monoclinic TlK₂RbI₄ (P2/m) / HSE06 hybrid DFT (remark: doubtful) / hole effective mass (harmonic mean over directions): 2.029 mₑ
AlHfTaO6 (P42nm) / DFT (PBEsol) / hole effective mass (harmonic mean over directions): 1.901 mₑ